When Sr2Ni5Si4 (C2/m) is calculated with r²SCAN, the energy above hull (E_hull) is 13 meV per atom, the atomization energy per atom is 4.71 eV/atom, the D(EF) is 0.48 per eV per atom, the bare electronic specific heat coefficient γ is 12.4 mJ/(mol K²) and the ρ is 5.22 g/cm3.

We ran r²SCAN+rVV10 on LiTl2U2S6 (C2/m) and found that its energy above hull (E_hull) is 18 meV per atom, its atomization energy per atom is 4.68 eV/atom, its D(EF) is 0.13 per eV per atom, its bare electronic specific heat coefficient γ is 3.4 mJ/(mol K²), its ρ is 6.00 g/cm3 and its heat of formation with spin-orbit effects included is -1.316 eV/atom.

We ran r²SCAN on Y2MgGa9 (P4/mmm) and found that its energy above hull (E_hull) is 75 meV per atom, its atomization energy per atom is 3.32 eV/atom, its D(EF) is 0.38 per eV per atom, its bare electronic specific heat coefficient γ is 10.8 mJ/(mol K²) and its ρ is 6.14 g/cm3.

We ran r²SCAN on Sc8C3S4F (R-3m) and found that its energy above hull (E_hull) is 45 meV per atom, its atomization energy per atom is 6.00 eV/atom, its D(EF) is 0.30 per eV per atom, its bare electronic specific heat coefficient γ is 11.2 mJ/(mol K²) and its ρ is 3.70 g/cm3.

We ran r²SCAN+rVV10 on Ba2SeI (R-3m) and found that its energy above hull (E_hull) is 0.0 meV per atom, its atomization energy per atom is 4.17 eV/atom, its D(EF) is 0.47 per eV per atom, its bare electronic specific heat coefficient γ is 4.40 mJ/(mol K²), its ρ is 5.17 g/cm3 and its heat of formation with spin-orbit effects included is -2.012 eV/atom.

When VIr2Al8 (Immm) is calculated with r²SCAN, the energy above hull (E_hull) is 10 meV per atom, the atomization energy per atom is 4.96 eV/atom, the D(EF) is 0.14 per eV per atom, the bare electronic specific heat coefficient γ is 3.7 mJ/(mol K²), the ρ is 6.58 g/cm3 and the heat of formation with spin-orbit effects included is -0.623 eV/atom.

When Y4Pd12Ga (Im-3m) is calculated with r²SCAN, the energy above hull (E_hull) is 0.0 meV per atom, the atomization energy per atom is 4.94 eV/atom, the D(EF) is 0.13 per eV per atom, the bare electronic specific heat coefficient γ is 5.4 mJ/(mol K²) and the ρ is 9.57 g/cm3.

We ran r²SCAN on Sc5In3 (P63/mcm) and found that its energy above hull (E_hull) is 41 meV per atom, its atomization energy per atom is 3.87 eV/atom, its D(EF) is 1.12 per eV per atom, its bare electronic specific heat coefficient γ is 21.12 mJ/(mol K²) and its ρ is 4.95 g/cm3.

We ran r²SCAN on Mg2Cu3Au4 (C2/m) and found that its energy above hull (E_hull) is 39 meV per atom, its atomization energy per atom is 3.48 eV/atom, its D(EF) is 0.25 per eV per atom, its bare electronic specific heat coefficient γ is 5.22 mJ/(mol K²), its ρ is 12.33 g/cm3 and its heat of formation with spin-orbit effects included is -0.293 eV/atom.

We ran r²SCAN on MnGeO (P1) and found that its energy above hull (E_hull) is 291 meV per atom, its atomization energy per atom is 4.30 eV/atom, its D(EF) is 0.19 per eV per atom, its bare electronic specific heat coefficient γ is 1.38 mJ/(mol K²) and its ρ is 5.34 g/cm3.

When Zr6PdGa (Pm-3) is calculated with r²SCAN, the energy above hull (E_hull) is 60 meV per atom, the atomization energy per atom is 5.46 eV/atom, the D(EF) is 1.14 per eV per atom, the bare electronic specific heat coefficient γ is 21.44 mJ/(mol K²) and the ρ is 7.31 g/cm3.

When Ag5F8 (C2/m) is calculated with r²SCAN, the energy above hull (E_hull) is 55 meV per atom, the atomization energy per atom is 2.87 eV/atom, the D(EF) is 0.23 per eV per atom, the bare electronic specific heat coefficient γ is 7.0 mJ/(mol K²) and the ρ is 5.73 g/cm3.

When V2CoGe (P21/m) is calculated with r²SCAN, the energy above hull (E_hull) is 58 meV per atom, the atomization energy per atom is 4.77 eV/atom, the D(EF) is 0.68 per eV per atom, the bare electronic specific heat coefficient γ is 6.40 mJ/(mol K²) and the ρ is 7.63 g/cm3.

We ran r²SCAN on NiPtCuSn (Pmmm) and found that its energy above hull (E_hull) is 82 meV per atom, its atomization energy per atom is 4.59 eV/atom, its D(EF) is 0.37 per eV per atom, its bare electronic specific heat coefficient γ is 3.48 mJ/(mol K²), its ρ is 12.67 g/cm3 and its heat of formation with spin-orbit effects included is -0.208 eV/atom.

When Lu2CH2 (P-3m1) is calculated with r²SCAN, the energy above hull (E_hull) is 0.0 meV per atom, the atomization energy per atom is 4.91 eV/atom, the D(EF) is 0.08 per eV per atom, the bare electronic specific heat coefficient γ is 0.95 mJ/(mol K²) and the ρ is 9.69 g/cm3.

We ran r²SCAN on MgIrPdZn (Pmmm) and found that its energy above hull (E_hull) is 11 meV per atom, its atomization energy per atom is 4.10 eV/atom, its D(EF) is 0.25 per eV per atom, its bare electronic specific heat coefficient γ is 2.40 mJ/(mol K²), its ρ is 11.32 g/cm3 and its heat of formation with spin-orbit effects included is -0.485 eV/atom.